Computed values

| Formula | Symmetry | Theory | Remark | Theoretical VBM–CBM gap [eV] |
|---|---|---|---|---|
| Pt$_4$FeMn$_3$ | P4/mmm | OFR2 | not the ground state | 0.00 |
| Cu3Mg(OH)6Cl2 | P-3m1 | MS2 | - | 1.63 |
| BaGaN | P4/nmm | HSE06 | - | 0.00 |
| BiAcOS$_2$ | P4/nmm | HSE06 | - | 1.33 |
| AmRbS$_2$ | P6$_3$/mmc | HSE06 | - | 1.44 |
| ZrNiSi | C2/m | r2SCAN | - | 0.00 |
| BiGa$_2$Co$_4$Nb$_4$Sb | I-4 | HSE06 | - | 1.29 |
| MgCa$_3$Ba | Pm-3m | r2SCAN | - | 0.00 |
| Sn$_3$Ca$_2$O$_8$ | C2/m | r2SCAN | - | 3.28 |
| CaY7Bi2Se6 | Fm-3m | r²SCAN+rVV10 | - | 0.00 |
| trisilicon octachloride (Si$_3$Cl$_8$) | F-43c | r²SCAN+rVV10 | - | 5.16 |
| W$_2$ZnY$_2$Pb$_2$O$_{12}$ | R-3 | HSE06 | - | 3.79 |